Computed values

Formula; Symmetry; Case; Functional; Remark; Result
Cs2TeI6; Fm-3m; -; PBE+D3; -; calculated minimum direct band gap 1.55 eV
AuCu2Y6; Immm; -; r2SCAN; -; "partial DOS of Y 4d states at EF per eV and Y atom 0.88; partial DOS of Cu 3d states at EF per eV and Cu atom 0.070; partial DOS of Au 5d states at EF per eV and Au atom 0.10"
Pb3Sn2GeTe6; P1; -; SevenNet-l3i5 (machine-learned potential); -; "polycrystalline transverse sound velocity 1.524 km s⁻¹; ΘD (elastic) 157.2 K"
PtCo3La2As4; P-4m2; -; r2SCAN; -; density of states at the Fermi level with spin-orbit coupling 0.38 per eV per atom
CoZr3; Cmcm; -; r2SCAN; -; "hyperbolic bandwidth 0.00 eV; average interband dielectric loss factor ε″ over the 800–2500 nm band 52"
YSi3; I4/mmm; at 600 K; r2SCAN; -; "median mean free path of heat-carrying phonons 9.0 nm; thermal-conductivity-weighted median phonon group velocity 3.2 km s⁻¹; median lifetime of the phonons responsible for heat conduction 2.3 ps"
La2IrGe3; Fmmm; -; PBEsol; -; density of states within about 0.4 eV of the Fermi energy 0.475 states/eV per atom
Rb3MgTiBr9; P63; -; an independent-particle absorption spectrum (r2SCAN, shifted to HSE06's gap); -; "calculated absorption onset relative to the band gap 0.12 eV; double refraction for 589 nm light 0.011; refractive index n (λ = 589 nm) 2.02"
AlNi3YB; P6/mmm; -; r2SCAN; -; "real part ε1 of the complex permittivity for 633 nm light -2.0; imaginary permittivity ε″ at 633 nm 14"
SnMg2SiN4; I-42m; at 5 GPa; PET-OMAD-S (machine-learned potential); -; "average lattice thermal conductivity at 300 K 50.30 W/mK; basal-plane (⊥ c) lattice thermal conductivity at T = 300 K 53.97 W/mK; κph ∥ c at 300 K 42.98 W/mK; κl,avg (300 K, no isotope scattering) 56.24 W/mK"
Ca2CoWO6; P21/c; -; r2SCAN+U; -; "per-atom electron population of the occupied Co(3d) states 7.2; cobalt 3d band centre (filled states only, valence band top at zero) -2.52 eV; per-atom electron population of the occupied W(5d) states 3.0; tungsten 5d band centre (filled states only, valence band top at zero) -4.91 eV; per-atom electron population of the occupied O(2p) states 5.1; oxygen 2p band centre (filled states only, valence band top at zero) -2.95 eV"
MoZnCa2O6; R3; at 300 K; r2SCAN; -; "phonon thermal conductivity 3.0 W/mK; κL (isotopically pure) 3.0 W/mK; κph with boundary scattering for 100 nm grains 2.4 W/mK; lattice thermal diffusivity αL 1.1 mm²/s; isochoric heat capacity per unit volume 2.77 MJ/(m³ K); heat-capacity-weighted relative anharmonic linewidth (% of phonon frequency) 4.4"
MnTlAsI6; P312; (11-20) face, 7.3 Å film; GAM; doubtful: it includes the strain energy of another functional's geometry; surface formation energy 0.00 J/m2
Ni2ZrHf3; Fmm2; -; r2SCAN; -; "lightness (L*) 82; CIELAB a* 0.00; CIELAB b* 6; metric chroma C*ab 6"
Cu2InF6; C2/m; -; r2SCAN; elastically unstable; density 5.13 g/cc
Fm-3m SrF2(111) on P42/nmc HfO2(001), fit 3; -; -; r2SCAN+rVV10 with HSE06 band edges; -; "valence band offset (SrF2 relative to HfO2) -2.35 eV; conduction band offset (SrF2 relative to HfO2) 0.416 eV"
BiYO3; Pnma; Fe atom occupying an Y lattice site; r2SCAN with HSE06 band edges; further charges may be stable; "donor level (+/0) below Ec 3.39 eV; acceptor level (0/-) above Ev 2.12 eV; acceptor level (0/-) below Ec 1.82 eV"
IrKSe2; R3m; -; BLYP; -; calculated minimum direct energy gap 0.961 eV
PtPdSrBa; Amm2; -; r2SCAN; -; "lightness (L*) 71; CIELAB a* -2; CIELAB b* -2; metric chroma C*ab 3"
Rb3TaS6; P21; -; rev-vdW-DF2; -; magnetic moment per atom 0.00 μ_B/atom
L12 Tl3Tm; -; -; r2SCAN; -; bulk elastic modulus 56 GPa
PtSSe; P3m1; neutral S-on-Se antisite (site 1 of 3), 36-atom cell, from the pure elements; rev-vdW-DF2; -; E_form -0.21 eV
Mo2V5; I4/mmm; -; r2SCAN; -; lowest q = 0 optical phonon frequency ν_opt (minus sign if imaginary) 28.27 cm^-1
Fr2LiGdI6; Fm-3m; -; r2SCAN+rVV10; -; "energy separation between the spin-up and spin-down valence band maxima 0.01 eV; energy of the other spin channel's band edge above the conduction band minimum 0.70 eV"
FeCeGe3; I4mm; -; r2SCAN; -; "plasma energy 2.82 eV; square root of the mean-square Fermi velocity 3.43 ×10⁵ m/s; λ × ρ0 25.7 ×10⁻¹⁶ Ω m²; plasma frequency along the direction where it is lowest 2.69 eV; ωp,max 3.07 eV; resistivity–mean free path product along the best axis 18.9 ×10⁻¹⁶ Ω m²"
OsCe6Br10; P-1; -; r2SCAN+U; -; "ΔE_hull 0.0 meV atom⁻¹; density 4.95 g/cc"
ZnFeSc2C; P4/mmm; -; r2SCAN; -; "C11 255 GPa; C12 28.4 GPa; C13 41.7 GPa; C33 284 GPa; C44 67.1 GPa; C66 47.1 GPa"
amorphous Si77K23 oxide; -; -; r2SCAN+rVV10; "a learned potential made the glass; this method failed its lab check; its conductivities tend to be low"; thermal conductivity (Allen-Feldman, 600 K) 0.854 W/mK
Cs2Am(AsO4)2; I41/amd; -; r2SCAN; -; "Vzz at the Cs nucleus 20.2 ×10²¹ V/m²; asymmetry parameter of the electric field gradient at Cs 0.77; magnitude of e²qQ/h at the Cs site 1.67 MHz; highest NQR transition frequency for Cs 0.336 MHz; Vzz at the As nucleus -1.89 ×10²¹ V/m²; asymmetry parameter of the electric field gradient at As 0.98"
In2Cu2La; C2/m; -; r2SCAN; -; "optical absorption per unit volume of a small spherical particle in water between 400 and 700 nm 18 μm²/μm³; optical absorption per unit volume of a small spherical particle in water between 700 and 1350 nm 6.1 μm²/μm³"
half-Heusler MgNiBi; F-43m; -; r2SCAN; -; magnetic moment per atom 0.00 μ_B/atom
α-Zn3BO7P; -; -; r2SCAN; -; "wavenumber of the most intense Raman band 986 cm^-1; area percentage of the strongest Raman peak 10; Raman efficiency dS/dΩ of the most intense line 14 ×10⁻⁹ per cm per sr; total Raman scattering efficiency S 130 ×10⁻⁹ per cm per sr; orientationally averaged clamped-ion permittivity 3.08"